With r2SCAN with spin–orbit coupling, we obtain for hole carriers in Al1 O24 P6 Ta3 [R3] (remark: The holes are so heavy that they may hop rather than move in bands, which the calculation assumes) a highest power factor over relaxation time (300 K) of 5.1 ×10¹⁰ W/(m K² s), a highest power factor over relaxation time (600 K) of 5.9 ×10¹⁰ W/(m K² s) and a highest power factor over relaxation time (900 K) of 5.3 ×10¹⁰ W/(m K² s).

With r2SCAN with spin–orbit coupling, we obtain for electron carriers in K1 S2 Tm1 [R$\bar{3}$m] a highest power factor over relaxation time (300 K) of 13 ×10¹⁰ W/(m K² s), a highest power factor over relaxation time (600 K) of 35 ×10¹⁰ W/(m K² s) and a highest power factor over relaxation time (900 K) of 63 ×10¹⁰ W/(m K² s).